DFT results

Formula, Symmetry, Functional, Result
Hf2N4NbTa, P-6m2, DFT (PBEsol), unit cell volume 86.96 Å³; number of formula units Z 1; volume per atom 10.87 Å³
AgZr2, I4/mmm, HSE06 hybrid DFT, unit cell volume 128.5 Å³; number of formula units Z 2
Nb9Cu, Cmmm, PET-OMat-S (machine-learned potential), unit cell volume 355.0 Å³; number of atoms in the cell 20
BiF3O3SrTi, Pc, r2SCAN+rVV10, unit cell volume 232.4 Å³; number of atoms in the cell 18